Computed values

Experiment gives CdSnP2 (I-42d) a standard entropy of 150.7 J/(mol K). GGA-PBEsol predicts that chalcopyrite cadmium tin phosphide (CdSnP2) (space group I$\bar{4}$2d) has a min. optical phonon freq. at Γ (imag. as negative) of 56.41 cm⁻¹, an orientation-averaged linear thermal expansion coefficient α$_L$(300 K) of 4.485 ppm/°C, a Grüneisen parameter at 300 K of 0.582, a Cp (300 K) of 90.96 J/(mol K) and a 298.15 K entropy of 133.12 J/(mol K).